First-principles data

Crystal, Space group, System, Theory, Remark, Result, experiment
Fe1 Hf1 Sc2, "Pnma, No. 62", -, r²SCAN, -, magnetic moment 0.00 μB per atom, -
Cu2O, I41/amd, -, r²SCAN, -, "electrons per atom (filled shells, Cu 3d) 9.6; band centre from the valence band top (filled shells, Cu 3d) -2.21 eV; electrons per atom (filled shells, O 2p) 5.2; band centre from the valence band top (filled shells, O 2p) -5.41 eV", -
ScPtCuAl, F-43m, -, MACE-MPA-0 (machine-learned potential), -, longitudinal speed of sound in a polycrystal 4.486 km/s; transverse speed of sound in a polycrystal 2.092 km/s; elastic Debye temperature 280.5 K, -
Cs1 Hg1 Lu1 Te3, "Cmcm, No. 63", -, r²SCAN+rVV10, -, "band centre from the valence band top (filled shells, Hg 5d) -7.24 eV; electrons per atom (filled shells, Te 5s) 1.8; band centre from the valence band top (filled shells, Te 5s) -10.88 eV; electrons per atom (filled shells, Te 5p) 4.8; band centre from the valence band top (filled shells, Te 5p) -2.10 eV", -
Ca1 Li1 O3 Tl1, "P21/m, No. 11", -, r²SCAN, -, electron mass (at 19° from the normal to the ab plane) 0.32 m_e; electron mass (along b) 0.39 m_e; electron mass (at 19° from a) 0.42 m_e, -
In1 La2 Pd2, "Immm, No. 71", -, r²SCAN, -, "electrons per atom (filled shells, La 5d) 2.1; band centre from the Fermi level (filled shells, La 5d) -2.10 eV; electrons per atom (filled shells, La 4f) 0.2; band centre from the Fermi level (filled shells, La 4f) -1.83 eV; electrons per atom (filled shells, Pd 4d) 9.2; band centre from the Fermi level (filled shells, Pd 4d) -3.21 eV", -
B1 Cl2 F1, "Cmcm, No. 63", external pressure of 3 GPa, HSE06+BSE, -, binding energy of the lowest direct exciton 2.728 eV; energy of the lowest bright exciton 5.096 eV; refractive index at 589 nm with excitons 1.746, -
tolovkite (IrSbS), -, "neutral vacancy on the antimony sublattice (VSb), Sb-rich growth conditions", r²SCAN, -, unrelaxed formation energy 5.17 eV; change of net moment 1 μB, -
Ag1 F4 Y1, "P4/mmm, No. 123", in the AgSbF4 lattice, HSE06, doubtful, hole mass (harmonic mean over directions) 6.989 m_e, -
CsClO3, R3m, -, r²SCAN, -, shear modulus 9.7 GPa; Young's modulus 24.7 GPa; Poisson ratio 0.27; density 3.66 g/cm³; hydrostatic bulk modulus 17.4 GPa; universal anisotropy index 0.43, "density 3.57 g/cm³ (hexagonal, 298 K)"
Ag2 Ba1 Se4 Si1, "I-42m, No. 121", -, r²SCAN+rVV10, -, electron mass (in the ab plane) 0.16 m_e; electron mass (along c) 0.28 m_e, -
Co1 Nb2 Ti2, "I4/mmm, No. 139", -, r²SCAN, -, magnetic moment 0.00 μB per atom, -